Simulation summary

| formula | symmetry | theory | result |
|---|---|---|---|
| trigonal LaSc2S3 | P-3m1, No. 164 | r2SCAN | atomic volume 20.1 Å³/atom |
| trigonal Zr2Te2Se | P-3m1, No. 164 | r2SCAN+rVV10 | σ_abs/V for a small spherical nanoparticle in water at λ = 400–700 nm 13 μm²/μm³; σ_abs/V for a small spherical nanoparticle in water at λ = 700–1350 nm 8.4 μm²/μm³ |